Formula, Symmetry, Functional, Result
triclinic Cs14Cu11O13, P1, r2SCAN, volume of the unit cell 1017 Å³; number of formula units Z 1; volume per atom 26.76 Å³
hcp Cu, -, GFN1-xTB (tight binding), volume of the unit cell (2 atoms) 28.00 Å³
tetragonal LaCoGe, P4/nmm, r2SCAN, volume of the unit cell 127.0 Å³; number of atoms in the cell 6
Ba8Pt3Si43, R32, r2SCAN, "volume of the unit cell (hexagonal axes, 162 atoms) 3358 Å³; volume per atom 20.73 Å³"
monoclinic TaPtS2Se2, C2/m, r2SCAN+rVV10, volume of the unit cell (12 atoms) 260.2 Å³; volume per atom 21.69 Å³
monoclinic Zn2TiMoN4, Pm, r2SCAN, volume of the unit cell (Z = 2) 170.9 Å³
orthorhombic Au2Ge, Cmmm, r2SCAN, volume of the unit cell 268.0 Å³; number of formula units Z 4
monoclinic InAl2As3, Cm, MACE-MPA-0 (machine-learned potential), volume of the unit cell 607.6 Å³; number of atoms in the cell 24
MoNiCu2, P4mm, PBEsol, volume of the unit cell 48.24 Å³; number of atoms in the cell 4; volume per atom 12.06 Å³
LaPdAuAg, R3m, r2SCAN, "volume of the unit cell (hexagonal axes, 12 atoms) 267.6 Å³; volume per atom 22.30 Å³"
rhombohedral Rh3Te2, R32, LDA, volume of the unit cell (hexagonal axes) 291.9 Å³; number of atoms in the cell 15
tetragonal W3MoO12, P4mm, PBE, volume of the unit cell 230.1 Å³; number of atoms in the cell 16